* Cu3Ga3Te4Se2 (C2), Se vacancy, site 2a at 0 0.25 0: DD-RSH-CAM acceptor ionization energy (−/0) 0.99 eV, transition level ε(−/0) measured down from the CBM 0.68 eV, transition level ε(2−/−) measured from the VBM 1.10 eV, transition level ε(2−/−) measured down from the CBM 0.57 eV
* SrSn2Cl6·5H2O (C2/c), In on Sn's site: r2SCAN+rVV10 with HSE06 band edges transition level ε(−/+) measured from the VBM 2.15 eV, transition level ε(−/+) measured down from the CBM 2.67 eV
* lanthanum zirconium oxide La2Zr2O7 (#12), point defect La_i: r2SCAN with HSE06 band edges (remark: further charges may be stable) transition level ε(2+/3+) measured from the VBM 3.85 eV, transition level ε(2+/3+) measured down from the CBM 1.79 eV, transition level ε(+/2+) measured from the VBM 4.43 eV, transition level ε(+/2+) measured down from the CBM 1.21 eV
* orthorhombic MgGeN2, point defect H_i: r2SCAN with HSE06 band edges transition level ε(−/+) measured from the VBM 3.25 eV, transition level ε(−/+) measured down from the CBM 0.89 eV
* antimonselite (Sb2Se3), point defect H_i: r2SCAN+rVV10 with HSE06 band edges (remark: further charges may be stable; The perfect crystal gains by a distortion that a defect or a carrier set off in another calculation, so it is probably unstable at 0 K, and these numbers are for the undistorted form) transition level ε(−/+) measured from the VBM 0.78 eV, transition level ε(−/+) measured down from the CBM 0.11 eV
* strontium oxide SrO2 (#15), point defect N_O: r2SCAN with HSE06 band edges transition level ε(0/+) measured from the VBM 1.40 eV, donor ionization energy (0/+) 3.78 eV, acceptor ionization energy (−/0) 3.11 eV, transition level ε(−/0) measured down from the CBM 2.07 eV
* 2H-WS2 (#194), point defect F_S: r2SCAN+rVV10 with HSE06 band edges transition level ε(0/+) measured from the VBM 0.76 eV, donor ionization energy (0/+) 0.81 eV, acceptor ionization energy (−/0) 1.32 eV, transition level ε(−/0) measured down from the CBM 0.25 eV
* potassium copper niobium selenide KCu2NbSe4 (#40), point defect Cu_Nb: HSE06 hybrid DFT (remark: further charges may be stable) transition level ε(−/+) measured from the VBM 0.59 eV, transition level ε(−/+) measured down from the CBM 1.62 eV, transition level ε(2−/−) measured from the VBM 1.26 eV, transition level ε(2−/−) measured down from the CBM 0.96 eV, transition level ε(3−/2−) measured from the VBM 2.01 eV, transition level ε(3−/2−) measured down from the CBM 0.21 eV
* AgSnO(AsO4) (#15), point defect N_O, at (0.1, 0.21, 0.62), Wyckoff 8f: r2SCAN with HSE06 band edges transition level ε(0/+) measured from the VBM 0.59 eV, donor ionization energy (0/+) 1.70 eV, acceptor ionization energy (−/0) 1.54 eV, transition level ε(−/0) measured down from the CBM 0.76 eV
* BiAsSe3 (#160), point defect V_Se, 3a position with (x, y, z) = (0, 0, 0.82): r2SCAN+rVV10 with HSE06 band edges (remark: further charges may be stable) transition level ε(0/2+) measured from the VBM 0.71 eV, transition level ε(0/2+) measured down from the CBM 0.06 eV
* tetragonal ordered AgGa0.5Al0.5Te2 (I-4), substitutional Tm impurity at the Ag site, crystallographic site 2a located at 0, 0, 0: HSE06 hybrid DFT (remark: further charges may be stable; 4f levels left out) transition level ε(+/2+) measured from the VBM 1.26 eV, transition level ε(+/2+) measured down from the CBM 0.38 eV, transition level ε(0/+) measured from the VBM 1.55 eV, donor ionization energy (0/+) 0.09 eV
* ordered In1.75Ga0.25O3 (#15), point defect Si_Ga: HSE06 hybrid DFT transition level ε(0/+) measured from the VBM 2.63 eV, donor ionization energy (0/+) 0.02 eV
* bismuth indium sulfide BiIn3S4 (#9), point defect Sn_In, 4a position with (x, y, z) = (0.03, 0.39, 0.78): HSE06 hybrid DFT transition level ε(0/+) measured from the VBM 1.19 eV, donor ionization energy (0/+) 0.01 eV
* calcium tantalum oxide Ca2Ta2O7 (#12), point defect H_i: DD-RSH-CAM transition level ε(−/+) measured from the VBM 5.84 eV, transition level ε(−/+) measured down from the CBM 2.54 eV
* WSeS (P-3m1), S vacancy: DD-RSH-CAM acceptor ionization energy (−/0) 1.25 eV, transition level ε(−/0) measured down from the CBM 0.15 eV
* ordered ZnTe0.5Se0.5 (#156), point defect V_Se: r2SCAN+rVV10 with HSE06 band edges transition level ε(0/2+) measured from the VBM 0.53 eV, transition level ε(0/2+) measured down from the CBM 0.97 eV
* sanmartinite (ZnWO4), point defect Nb_W: HSE06 hybrid DFT (remark: further charges may be stable) transition level ε(0/3+) measured from the VBM 0.74 eV, transition level ε(0/3+) measured down from the CBM 3.65 eV, acceptor ionization energy (−/0) 0.77 eV, transition level ε(−/0) measured down from the CBM 3.62 eV
* wurtzite GaN (P63mc), Cd on Ga's site next to P on N's site: r2SCAN meta-GGA (remark: Cd_Ga–P_N(+4) can rearrange into a lower defect; Cd_Ga–P_N(+4) may not be converged; Cd_Ga–P_N can rearrange into a lower defect) transition level ε(0/4+) measured from the VBM -0.08 eV
* monoclinic HfO2, (Al_Hf + Li_i) complex: HSE06 hybrid DFT transition level ε(0/+) measured from the VBM 0.63 eV, donor ionization energy (0/+) 5.06 eV
* ThNBr (P4/nmm), interstitial Br: r2SCAN+rVV10 with HSE06 band edges transition level ε(0/+) measured from the VBM 0.53 eV, donor ionization energy (0/+) 3.10 eV, acceptor ionization energy (−/0) 0.69 eV, transition level ε(−/0) measured down from the CBM 2.94 eV
* SrZr(PO4)2 (#2), point defect Zr_i: r2SCAN with HSE06 band edges transition level ε(3+/4+) measured from the VBM 3.08 eV, transition level ε(3+/4+) measured down from the CBM 3.02 eV, transition level ε(2+/3+) measured from the VBM 3.79 eV, transition level ε(2+/3+) measured down from the CBM 2.31 eV, transition level ε(+/2+) measured from the VBM 4.17 eV, transition level ε(+/2+) measured down from the CBM 1.92 eV
* wurtz-stannite Li2CdSnS4, point defect Sb_Sn: r2SCAN with HSE06 band edges transition level ε(0/+) measured from the VBM 2.00 eV, donor ionization energy (0/+) 1.06 eV, acceptor ionization energy (−/0) 2.13 eV, transition level ε(−/0) measured down from the CBM 0.94 eV
* zinc-blende Si0.5Ge0.5, (P_Ge + Sb_Si) complex, long-range-ordered alloy: r2SCAN meta-GGA transition level ε(0/+) measured from the VBM 0.45 eV
* bixbyite In2O3 (Ia-3), C on O's site next to Mo on In's site: HSE06 hybrid DFT (remark: the host may rearrange around C_O–Mo_In(+8); C_O–Mo_In(+8) may not be converged; C_O–Mo_In(+6) has rearranged away from the named sites; C_O–Mo_In(+6) may not be converged; the host may rearrange around C_O–Mo_In(+6); a level of C_O–Mo_In may be missing) transition level ε(6+/8+) measured from the VBM 0.49 eV, transition level ε(6+/8+) measured down from the CBM 2.11 eV